First-principles data

magnesium cadmium zinc selenide Mg2CdZnSe4 (space group I-42m); r²SCAN+SOC; valence split off energy 0.37 eV; valence spin splitting 0.00 meV; conduction spin splitting 0.00 meV
copper cadmium iodide Cu2CdI4 (space group P-42m); r²SCAN+SOC; valence split off energy 0.38 eV; valence spin splitting 0.00 meV; conduction spin splitting 0.00 meV; conduction spin splitting coefficient α 0.07 eV Å
Sc2S3 (space group C2/c); r²SCAN+SOC; valence split off energy 0.092 eV; valence spin splitting 0.00 meV; valence spin splitting coefficient α 0.00 eV Å; conduction spin splitting 0.00 meV; conduction spin splitting coefficient α 0.00 eV Å
Sc2Se3 (space group Fddd); r²SCAN+SOC; valence split off energy 0.44 eV; valence spin splitting 0.00 meV; valence spin splitting coefficient α 0.00 eV Å; conduction spin splitting 0.00 meV; conduction spin splitting coefficient α 0.00 eV Å
Ca6 H1 N1 Sn2 (space group Fm-3m); r²SCAN+SOC; valence split off energy 0.29 eV; valence spin splitting 0.00 meV; valence spin splitting coefficient α 0.00 eV Å; conduction spin splitting 0.00 meV; conduction spin splitting coefficient α 0.00 eV Å
yttrium indium fluoride YInF6 (space group Fm-3m); r²SCAN+SOC; valence split off energy 0.032 eV; valence spin splitting 0.00 meV; valence spin splitting coefficient α 0.00 eV Å; conduction spin splitting 0.00 meV; conduction spin splitting coefficient α 0.00 eV Å
LiMg2InTe4 (space group I-42m); r²SCAN+SOC; valence split off energy 0.82 eV; valence spin splitting 0.00 meV; conduction spin splitting 0.00 meV; conduction spin splitting coefficient α 0.13 eV Å
ZnBeSe2 (space group I-42d); r²SCAN+SOC; valence split off energy 0.40 eV; valence spin splitting 1 meV; valence spin splitting coefficient α 0.07 eV Å; conduction spin splitting 0.00 meV